Compound	Space group	Functional	Result
tetragonal V₂Co₉Ga	P4/mmm	r²SCAN	electrons per atom (filled shells, Ga 4p) 2.7; band centre from the Fermi level (filled shells, Ga 4p) -4.53 eV
triclinic KInGe₂Cl₈	P1̄	r²SCAN+rVV10	electrons per atom (filled shells, K 3p) 6.0; band centre from the valence band top (filled shells, K 3p) -11.81 eV; electrons per atom (filled shells, In 5s) 0.8; band centre from the valence band top (filled shells, In 5s) -6.56 eV; electrons per atom (filled shells, In 5p) 1.4; electrons per atom (filled shells, Ge 4s) 1.9
tetragonal ordered SnTe₀.₂Se₀.₈	I4	r²SCAN+rVV10	electrons per atom (filled shells, Sn 5s) 1.9; band centre from the valence band top (filled shells, Sn 5s) -6.24 eV; electrons per atom (filled shells, Sn 5p) 1.8; electrons per atom (filled shells, Te 5s) 1.8; band centre from the valence band top (filled shells, Te 5s) -11.68 eV; electrons per atom (filled shells, Te 5p) 4.3
kutnohorite CaMn(CO₃)₂	-	r²SCAN+U	electrons per atom (filled shells, Mn 3d) 5.2; band centre from the valence band top (filled shells, Mn 3d) -2.00 eV; electrons per atom (filled shells, C 2p) 1.4; band centre from the valence band top (filled shells, C 2p) -6.96 eV; electrons per atom (filled shells, O 2p) 4.9; band centre from the valence band top (filled shells, O 2p) -4.13 eV
monoclinic AgAuSb₄	P2/m	r²SCAN+rVV10	electrons per atom (filled shells, Ag 4d) 9.8; band centre from the Fermi level (filled shells, Ag 4d) -5.03 eV; electrons per atom (filled shells, Au 5d) 9.6; band centre from the Fermi level (filled shells, Au 5d) -4.85 eV; electrons per atom (filled shells, Sb 5s) 1.8; band centre from the Fermi level (filled shells, Sb 5s) -9.18 eV
orthorhombic BaLa₃Cr₃TiO₁₂	Pmmm	r²SCAN+U	electrons per atom (filled shells, Ba 5p) 5.9; band centre from the valence band top (filled shells, Ba 5p) -11.39 eV; electrons per atom (filled shells, La 5d) 1.1; band centre from the valence band top (filled shells, La 5d) -3.70 eV; electrons per atom (filled shells, La 4f) 0.2; band centre from the valence band top (filled shells, La 4f) -2.63 eV
orthorhombic Cs₂NaScP₂	Ibam	r²SCAN+rVV10	electrons per atom (filled shells, Cs 5p) 5.9; band centre from the valence band top (filled shells, Cs 5p) -9.52 eV; electrons per atom (filled shells, Sc 3d) 1.7; electrons per atom (filled shells, P 3p) 4.5; band centre from the valence band top (filled shells, P 3p) -1.09 eV
SrPb2US6	R3	r²SCAN+rVV10	electrons per atom (filled shells, Pb 6s) 1.9; band centre from the valence band top (filled shells, Pb 6s) -6.38 eV; electrons per atom (filled shells, Pb 6p) 1.5; electrons per atom (filled shells, U 6d) 2.8; electrons per atom (filled shells, U 5f) 2.8; band centre from the valence band top (filled shells, U 5f) -1.15 eV
monoclinic SiSeS	P2₁/c	r²SCAN+rVV10	electrons per atom (filled shells, Si 3p) 2.2; electrons per atom (filled shells, Se 4p) 4.4; band centre from the valence band top (filled shells, Se 4p) -2.00 eV; electrons per atom (filled shells, S 3p) 4.5; band centre from the valence band top (filled shells, S 3p) -2.56 eV
monoclinic MoNiPt₆	C2/m	r²SCAN	electrons per atom (filled shells, Mo 4d) 5.1; band centre from the Fermi level (filled shells, Mo 4d) -3.51 eV; electrons per atom (filled shells, Ni 3d) 8.7; band centre from the Fermi level (filled shells, Ni 3d) -2.06 eV; electrons per atom (filled shells, Pt 5d) 8.9; band centre from the Fermi level (filled shells, Pt 5d) -3.74 eV
LaY2PdPt2Sn3	Amm2	r²SCAN	electrons per atom (filled shells, La 5d) 2.3; band centre from the Fermi level (filled shells, La 5d) -2.78 eV; electrons per atom (filled shells, La 4f) 0.2; band centre from the Fermi level (filled shells, La 4f) -2.20 eV; electrons per atom (filled shells, Y 4d) 2.0; band centre from the Fermi level (filled shells, Y 4d) -2.75 eV
monoclinic K₂TcBr₂Cl₄	C2/m	r²SCAN+rVV10	electrons per atom (filled shells, Cl 3p) 5.5; band centre from the valence band top (filled shells, Cl 3p) -2.13 eV
orthorhombic Cs₂FeTe₂	Ibam	r²SCAN+rVV10	electrons per atom (filled shells, Te 5p) 5.1; band centre from the valence band top (filled shells, Te 5p) -2.05 eV
Ag2HfF6	P21/c	r²SCAN	electrons per atom (filled shells, Ag 4d) 10; band centre from the valence band top (filled shells, Ag 4d) -0.60 eV; electrons per atom (filled shells, Hf 5d) 1.5; band centre from the valence band top (filled shells, Hf 5d) -4.93 eV; electrons per atom (filled shells, F 2p) 5.6; band centre from the valence band top (filled shells, F 2p) -3.94 eV
NaGdW2O8	I-4	r²SCAN	electrons per atom (filled shells, Gd 5d) 1.1; band centre from the valence band top (filled shells, Gd 5d) -3.06 eV; electrons per atom (filled shells, Gd 4f) 7.1; band centre from the valence band top (filled shells, Gd 4f) -2.31 eV; electrons per atom (filled shells, W 5d) 3.1; band centre from the valence band top (filled shells, W 5d) -3.78 eV
LaTiF6	Immm	r²SCAN+U	electrons per atom (filled shells, La 5d) 0.8; band centre from the valence band top (filled shells, La 5d) -6.28 eV; electrons per atom (filled shells, La 4f) 0.2; band centre from the valence band top (filled shells, La 4f) -5.67 eV; electrons per atom (filled shells, Ti 3d) 1.9; band centre from the valence band top (filled shells, Ti 3d) -3.66 eV
tetragonal AgPdTe	P4/nmm	r²SCAN	electrons per atom (filled shells, Ag 4d) 9.8; band centre from the Fermi level (filled shells, Ag 4d) -4.45 eV; electrons per atom (filled shells, Pd 4d) 9.3; band centre from the Fermi level (filled shells, Pd 4d) -2.80 eV; electrons per atom (filled shells, Te 5s) 1.8; band centre from the Fermi level (filled shells, Te 5s) -12.04 eV
C15H15N5O4	P-1	r²SCAN+rVV10	electrons per atom (filled shells, N 2p) 3.0; band centre from the valence band top (filled shells, N 2p) -5.83 eV
WSb2O6	P-1	r²SCAN	electrons per atom (filled shells, O 2p) 4.9; band centre from the valence band top (filled shells, O 2p) -3.30 eV
ZrAg4	Pnma	r²SCAN	electrons per atom (filled shells, Zr 4d) 3.2; band centre from the Fermi level (filled shells, Zr 4d) -2.22 eV; electrons per atom (filled shells, Ag 4d) 9.8; band centre from the Fermi level (filled shells, Ag 4d) -5.19 eV
monoclinic La₂NiPt	P2₁/m	r²SCAN	electrons per atom (filled shells, Pt 5d) 8.9; band centre from the Fermi level (filled shells, Pt 5d) -3.65 eV
orthorhombic Cs₅Au₂OI	Immm	r²SCAN+rVV10	electrons per atom (filled shells, I 5p) 5.7; band centre from the valence band top (filled shells, I 5p) -3.54 eV
Ca2YSbO6	R3	r²SCAN	electrons per atom (filled shells, O 2p) 5.1; band centre from the valence band top (filled shells, O 2p) -1.46 eV
monoclinic Ba₂Ir₂In	C2/c	r²SCAN	electrons per atom (filled shells, Ba 5p) 5.9; band centre from the Fermi level (filled shells, Ba 5p) -13.47 eV; electrons per atom (filled shells, Ir 5d) 8.4; band centre from the Fermi level (filled shells, Ir 5d) -2.01 eV; electrons per atom (filled shells, In 5s) 1.5; band centre from the Fermi level (filled shells, In 5s) -5.60 eV
tetragonal ordered Cd₀.₅Zn₀.₅SnSb₂	I4̄	r²SCAN+rVV10	electrons per atom (filled shells, Sn 5p) 2.4; electrons per atom (filled shells, Sb 5s) 1.7; band centre from the valence band top (filled shells, Sb 5s) -9.45 eV; electrons per atom (filled shells, Sb 5p) 3.8; band centre from the valence band top (filled shells, Sb 5p) -2.63 eV
orthorhombic Y₃Rh₃Ga₈	Immm	r²SCAN	electrons per atom (filled shells, Y 4d) 2.0; band centre from the Fermi level (filled shells, Y 4d) -2.59 eV; electrons per atom (filled shells, Rh 4d) 8.4; band centre from the Fermi level (filled shells, Rh 4d) -2.58 eV; electrons per atom (filled shells, Ga 4s) 1.0; band centre from the Fermi level (filled shells, Ga 4s) -6.95 eV
orthorhombic ZnInON	Pca2₁	r²SCAN	electrons per atom (filled shells, Zn 3d) 9.9; band centre from the valence band top (filled shells, Zn 3d) -5.03 eV; electrons per atom (filled shells, In 5s) 0.7; band centre from the valence band top (filled shells, In 5s) -5.40 eV; electrons per atom (filled shells, In 5p) 1.0; band centre from the valence band top (filled shells, In 5p) -3.43 eV
tetragonal Ti₆FeCo	I4/mmm	r²SCAN	electrons per atom (filled shells, Ti 3d) 3.0; band centre from the Fermi level (filled shells, Ti 3d) -1.42 eV; electrons per atom (filled shells, Fe 3d) 7.0; band centre from the Fermi level (filled shells, Fe 3d) -1.88 eV; electrons per atom (filled shells, Co 3d) 7.8; band centre from the Fermi level (filled shells, Co 3d) -2.52 eV
C10H24ClGaN2O2	P-1	r²SCAN+rVV10	electrons per atom (filled shells, N 2p) 3.1; band centre from the valence band top (filled shells, N 2p) -4.60 eV; electrons per atom (filled shells, H 1s) 0.7; band centre from the valence band top (filled shells, H 1s) -4.98 eV; electrons per atom (filled shells, Ga 4s) 0.7; band centre from the valence band top (filled shells, Ga 4s) -6.40 eV
CeGa2H2	P6/mmm	r²SCAN	electrons per atom (filled shells, Ga 4p) 2.1; band centre from the Fermi level (filled shells, Ga 4p) -3.72 eV; electrons per atom (filled shells, H 1s) 1.0; band centre from the Fermi level (filled shells, H 1s) -4.80 eV
monoclinic Cs₂Ca₂P₆O₁₈·2H₂O	P2₁/c	r²SCAN	electrons per atom (filled shells, O 2p) 5.1; band centre from the valence band top (filled shells, O 2p) -2.57 eV
Ca2AgPuO6	C2/m	r²SCAN+U	electrons per atom (filled shells, Ag 4d) 9.7; band centre from the valence band top (filled shells, Ag 4d) -2.62 eV; electrons per atom (filled shells, Pu 6d) 1.7; band centre from the valence band top (filled shells, Pu 6d) -4.63 eV; electrons per atom (filled shells, Pu 5f) 4.7; band centre from the valence band top (filled shells, Pu 5f) -2.98 eV